## Nb4Mo2Sn3C3 in C2/c
r²SCAN results
average QTAIM charge of Nb: 1.31 e
average QTAIM charge of Mo: 0.80 e
average QTAIM charge of Sn: -0.53 e
average QTAIM charge of C: -1.75 e

## monoclinic Sc3MoN4 in P2/c, neutral vacancy on the Sc sublattice (V_Sc) (site 2 of 3), 32-atom supercell, referenced to the pure elements
LDA results
remark: doubtful: it includes the strain energy of another functional's geometry
E_form: 6.25 eV

## triclinic C32H22Cd2N6O14 in P-1
r2SCAN+rVV10 results
formation energy relative to the convex hull: 298 meV atom⁻¹
cohesive energy: 5.17 eV/atom
theoretical density: 1.94 g/cm3

## triclinic Ca2C2I in P-1
r²SCAN results
bare intraband plasma frequency ħω_p: 1.87 eV
lowest principal unscreened plasma frequency: 0.81 eV
lowest plasmon energy: 1.52 eV
transparency window width above the plasmon energy: 0.00 eV
solar absorptance αs (opaque): 76 %
light transmittance τv of a 10 nm layer: 85 %

## cubic CuAl2S4 in Fd-3m
r²SCAN results
quadrupole asymmetry parameter for sulfur: 0.00
S quadrupolar coupling magnitude: 3.80 MHz
highest pure quadrupole resonance frequency of sulfur: 1.90 MHz

## C5H8N2O2 in Pnma
r2SCAN+rVV10 results
formation energy relative to the convex hull: 191 meV atom⁻¹
cohesive energy: 4.59 eV/atom
theoretical density: 1.46 g/cm3

## orthorhombic InSb3 in Amm2
r2SCAN+rVV10 results
theoretical Eg (with SOC): 0.00 eV

## monoclinic C5H7N9 in Pc
r2SCAN+rVV10 results
C11: 30.7 GPa
C12: 18.3 GPa
C13: 21.1 GPa
C22: 31.3 GPa
C23: 16.4 GPa
C33: 24.5 GPa

## AgGe4Te5 in I4/mmm
r2SCAN+rVV10 results
N_4d(EF) of Ag in states/(eV·Ag atom): 0.18
N_4s(EF) of Ge in states/(eV·Ge atom): 0.10
N_4p(EF) of Ge in states/(eV·Ge atom): 0.10
N_5s(EF) of Te in states/(eV·Te atom): 0.012
N_5p(EF) of Te in states/(eV·Te atom): 0.38

## cubic ScRh2In in Fm-3m
r²SCAN results
lowest optical-branch frequency at the BZ center (negative for an imaginary mode): 165.6 cm^-1

## Fm-3m SrO(100) on I4/mmm Sr4P2O(001)
r2SCAN+rVV10 with HSE06 band edges results
valence band lineup (SrO measured from Sr4P2O): -2.02 eV
conduction band lineup (SrO measured from Sr4P2O): 0.850 eV

## CdHg2SeTe2 in Imm2, (100) surface, 9.0 Å film
HISS+SOC results
remark: doubtful: it includes the strain energy of another functional's geometry
E_surf: 0.21 J m-2

## orthorhombic Sr3Ni2Zn9 in Immm
r²SCAN results
ε2^inter(0.5 eV): 109
ε2^inter(0.75 eV): 52
ε2^inter(1 eV): 33
ε2^inter(1.25 eV): 22
ε2^inter(1.5 eV): 17
ε2^inter(2 eV): 14

## monoclinic MgCd2O3 in Cc
r2SCAN + spin-orbit coupling results
remark: The undoped crystal's own electrons and holes change the coefficient by 10 μV/K or more up to 10¹⁸ per cm³ at 900 K, and the second set's often at heavier doping and lower temperature too. Those values hang on the gap, and on giving electrons and holes the same relaxation time. r2SCAN usually makes a gap too narrow. HSE06 gives these bands a gap of 2.01 eV
conductivity-to-relaxation-time ratio (undoped, most conductive direction, 600 K): 0.00037 ×10¹⁸ per Ω m s
conductivity-to-relaxation-time ratio (undoped, most conductive direction, 900 K): 0.021 ×10¹⁸ per Ω m s
undoped electrical conductivity normalised by relaxation time τ (second principal axis, 600 K): 0.00035 ×10¹⁸ per Ω m s
undoped electrical conductivity normalised by relaxation time τ (second principal axis, 900 K): 0.020 ×10¹⁸ per Ω m s
undoped σ/τ along the least conducting axis at 600 K: 0.00035 ×10¹⁸ per Ω m s
undoped σ/τ along the least conducting axis at 900 K: 0.020 ×10¹⁸ per Ω m s

## ScAlF6 in R-3, temperature: 300
Boltzmann equation in PET-MAD, on a structure that the potential relaxed and DFT didn't results
average lattice thermal conductivity at 300 K from the Boltzmann transport equation with a machine-learned potential: 5.21 W m-1 K-1
phonon thermal conductivity in the direction of highest conductivity at 300 K from Boltzmann transport calculations with an ML potential: 6.13 W m-1 K-1
min. principal κL (300 K, BTE, MLIP): 4.75 W m-1 K-1
lattice thermal conductivity anisotropy ratio κ_max/κ_min at 300 K (BTE, machine-learned potential): 1.29
orientation-averaged phonon thermal conductivity at 300 K excluding phonon-isotope scattering (BTE with MLIP force constants): 5.21 W m-1 K-1
mode-averaged relative phonon linewidth ⟨Γ/ω⟩ (MLFF + BTE, 300 K): 2.34 %

## Ba3Pt2Sb4 in C2/m
r2SCAN+rVV10 results
Re(ε) at 633 nm: 2.5
imaginary part of the dielectric function at 633 nm: 13

## orthorhombic La2Pt4PdGa3 in C222, Ge atom occupying a Ga lattice site (Ge_Ga) (8-fold site), 1 in every 9 substituted
GGA-PBEsol results
remark: doubtful: it relaxed to a cell whose proportions differ from the given one's by over 8%
substitution energy E_sub: 0.15 eV

## monoclinic Eu3Ga2 in C2/c
r²SCAN results
N_5d(EF) of Eu in states/(eV·Eu atom): 0.53
N_4f(EF) of Eu in states/(eV·Eu atom): 0.44
N_4s(EF) of Ga in states/(eV·Ga atom): 0.014
N_4p(EF) of Ga in states/(eV·Ga atom): 0.53

## amorphous SiN1.333, Cr atom occupying a Si site (Cr_Si), averaged over sites, EF = E_VBM, chemical potentials from bcc Cr and elemental Si
r²SCAN results
remark: the same calculation in HSE06 failed its lab check in oxides; a learned potential made the glass
formation energy of the +1 charge state: 2.11 eV
formation energy of the 0 charge state: 2.22 eV
formation energy of the -1 charge state: 3.69 eV
formation energy of the -2 charge state: 6.42 eV

## Nb2Co2AlSb in I-42d
r²SCAN results
average Nb vibrational frequency ωav: 193 cm^-1
average Co vibrational frequency ωav: 236 cm^-1
average Al vibrational frequency ωav: 307 cm^-1
average Sb vibrational frequency ωav: 169 cm^-1

## monoclinic AgCuO2 in C2/m
r2SCAN + spin-orbit coupling results
remark: The undoped crystal's own electrons and holes change the coefficient by 10 μV/K or more up to 10²⁰ per cm³ at 300 K, up to 10²¹ at 600 K and up to 10²¹ at 900 K, and the second set's often at heavier doping and lower temperature too. Those values, of which some even have their sign reversed, hang on the overlap, and on giving electrons and holes the same relaxation time. r2SCAN can close a real gap. HSE06 gives these bands a gap of 0.83 eV
undoped σ/τ along the least conducting axis at 300 K: 3.9 ×10¹⁸ per Ω m s
undoped σ/τ along the least conducting axis at 600 K: 7.6 ×10¹⁸ per Ω m s
undoped σ/τ along the least conducting axis at 900 K: 11 ×10¹⁸ per Ω m s

## tetragonal AgUF6 in P4_2/m
r2SCAN+U results
V/N: 14.6 A^3/atom

## rhombohedral SrNi12B6 in R-3m
r²SCAN results
ε2^inter(3 eV): 9.8
ε2^inter(5 eV): 6.9

## monoclinic ordered Cs0.5Rb0.5PbF3 in Pm
GGA-PBEsol results
remark: doubtful
conduction-band effective mass: 1.01 mₑ